Computed values

Crystal	Space group	Case	Method	Longitudinal elastic stiffness given to AMSET [GPa]
orthorhombic AgZnGaS3	C222	temperature: 300, carriers: holes, doping: 19	r²SCAN	105
trigonal MoTeSe	P-3m1	-	strained cells' stresses (r2SCAN+rVV10)	87
monoclinic Se2S	P21/c	temperature: 900, bands: hse06, carriers: electrons, doping: 19	strained cells' stresses (r2SCAN)	21
tetragonal AgCuB2Se4	I-4	temperature: 900, bands: hse06, carriers: electrons, doping: 19	strained cells' stresses (r2SCAN)	134
orthorhombic GaP	Pnnm	temperature: 300, bands: hse06, carriers: holes, doping: 19	strained cells' stresses (r2SCAN)	154
WO3	Pbcm	-	strained cells' stresses (r2SCAN)	100
orthorhombic Cd4TeSe3	Pmm2	-	strained cells' stresses (r2SCAN+rVV10)	70
K2Te3	Pnma	-	strained cells' stresses (r2SCAN+rVV10)	31